| Crystal | Symmetry | Method | Result |
|---|---|---|---|
| CGe14Si | P3m1, no. 156 | PET-OMat-S (machine-learned potential) | unit cell volume (16 atoms) 354.9 Å³ |
| Zn2Co2Si | P-3m1, no. 164 | MS2 | cell volume V (5 atoms) 62.75 Å³ |